trigonal UNa2F6(11-20) surface (P-3), a half-occupied layer of F termination above a half-occupied layer of F and F | r2SCAN+U | μ_loc (topmost U atoms) 1.64 μ_B